Calculated properties

With r2SCAN+rVV10, we obtain for the (001) surface of SrPd2Bi2 (P21/m) (ending in half a plane of Sr over Bi) a WF of 2.4 eV.
Calculations on rhombohedral In3Se (No. 166) with DFT (LDA) (remark: doubtful: it includes the strain energy of another functional's geometry) yield a total energy with respect to the Imm2 structure of -40.87 meV per atom.
Calculations on Rb on Sm's site in RbSmMo2O8 (Pbcn) with DFT-HSE06 (remark: further charges may be stable; 4f levels left out) yield a (-1/-2) defect level above the top of the valence band of 1.85 eV and a (-1/-2) defect level below the bottom of the conduction band of 3.25 eV.
With DD-r2SCANH, we obtain for tetragonal Ca4AsTe2Cl (No. 139) a computed band-gap energy of 2.7 eV.